First-principles data

tetragonal lanthanum vanadate [#141], La-site Sr, site fraction 1/6
functional: DD-r2SCANH
computed gap between filled and empty levels: 0.000 eV
net spin moment of the cell: 1 μB
largest spin moment on one atom: 0.173 μB

NbSe3(001) (P2_1/m) on top of AlGa3N4(010) (Cm) [wurtzite (11-20)]
functional: r2SCAN+rVV10 with HSE06 band edges
remark: this method failed a lab check: a barrier's change between two metals on one substrate
electron barrier: 1.72 eV
hole barrier: 2.01 eV